Crystal & Symmetry & Method & Result \\
\hline
Cs$_2$RbTiBr$_6$ & No. 59 & r²SCAN+U+rVV10 & average Bader volume of Cs 41.7 Å3; average Bader volume of Rb 27.0 Å3; average Bader volume of Ti 10.3 Å3; average Bader volume of Br 41.3 Å3 \\
Nb$_4$FeGe & No. 124 & r²SCAN & average Bader volume of Nb 16.6 Å3; average Bader volume of Fe 14.9 Å3; average Bader volume of Ge 18.0 Å3 \\